compound	space group	functional	result
Ca3TeO6	P21/c	G0W0 with the Bethe-Salpeter equation (from r²SCAN)	G0W0-BSE energy of the first direct exciton 5.33 eV; computed electron–hole binding energy counted in the optical gap E_opt 1.28 eV
wurtzite ZnS	P6_3mc, No. 186	G0W0 with the Wannier-Mott model (from r²SCAN)	G0W0-BSE energy of the first direct exciton 3.69 eV